{"formula": "Mg5ZnO6", "sg": "P4/mmm, No. 123", "case": "at 6 gigapascals", "xc": "r2SCAN0", "computed min. direct gap [eV]": 7.101}
{"formula": "Sn3PtS7Te", "sg": "R3m, No. 160", "case": "+3% strain along the [0001] axis, no transverse cell relaxation", "xc": "DFT-r2SCAN", "computed min. direct gap [eV]": 0.748}
{"formula": "TaGaSeCl4", "sg": "C2, No. 5", "case": "-3% strain along the [100] axis, no transverse cell relaxation", "xc": "DFT-HSE06", "computed min. direct gap [eV]": 2.547}
{"formula": "CsGeBiI6", "sg": "P312", "xc": "DFT-r2SCAN", "computed min. direct gap [eV]": 2.773}
{"formula": "Pb3Hg5S6Se2", "sg": "P3m1, No. 156", "case": "with the lattice vectors of Cd3Hg5S6Se2", "xc": "DFT-r2SCAN", "remark": "doubtful: the gap is so narrow that the bands may be crossed or inverted", "computed min. direct gap [eV]": 0.154}
{"formula": "ordered Cd0.2Zn0.8S0.4Se0.6", "sg": "Imm2, No. 44", "xc": "DFT-HSE06", "computed min. direct gap [eV]": 2.233}
{"formula": "Cs2LiNF6", "sg": "Fm-3m, No. 225", "case": "at 9 gigapascals", "xc": "GW (G0W0 from PBEsol)", "computed min. direct gap [eV]": 5.298}
{"formula": "FeSi2", "sg": "Cmce, No. 64", "case": "-1.5% isotropic strain within the (100) plane", "xc": "PBEsol0", "computed min. direct gap [eV]": 2.430, "ΔE vs. the undeformed cell [meV/atom]": 9.363, "mean in-plane normal stress in the tension-positive convention [GPa]": -8.663, "measured": "unstrained FeSi2 (β, Cmce): smallest direct gap = 0.87 eV (298 K, optical measurements)"}
{"formula": "Rb2ZnSiTe4", "sg": "I-42m, No. 121", "xc": "PBE0", "computed min. direct gap [eV]": 2.800, "VRH shear modulus G [GPa]": 9.87, "isotropic Young's modulus in the Voigt–Reuss–Hill (VRH) scheme [GPa]": 24.93, "elastic constant C11 [GPa]": 28.62, "elastic constant C12 [GPa]": 11.08, "elastic constant C13 [GPa]": 6.34}
{"formula": "Li2ScGaTe4", "sg": "I-4, No. 82", "xc": "DFT-r2SCAN", "computed min. direct gap [eV]": 1.919}
{"formula": "SrSbAsO6", "sg": "P312, No. 149", "case": "+4.5% shear deformation between [1-100] and [0001]", "xc": "DFT-HSE06", "computed min. direct gap [eV]": 5.165, "median of the energy distribution of optical transitions [eV]": 11.95}
{"formula": "AlB2N2P", "sg": "P3m1", "case": "on the lattice of GaB2N2P", "xc": "DFT (LDA)", "computed min. direct gap [eV]": 0.897}
{"formula": "SrCaO4", "sg": "C2", "case": "-3% biaxial strain in the (001) plane", "xc": "rSCAN", "computed min. direct gap [eV]": 3.909}
{"formula": "ordered Cd0.8Zn0.2S0.2Se0.8", "sg": "R3m, No. 160", "xc": "DFT-HSE06", "computed min. direct gap [eV]": 1.598}
{"formula": "CdZn3Se3Te", "sg": "R3m", "xc": "HISS", "computed min. direct gap [eV]": 2.238}
{"formula": "Be4Si3CN8", "sg": "C2, No. 5", "xc": "WC", "computed min. direct gap [eV]": 3.473}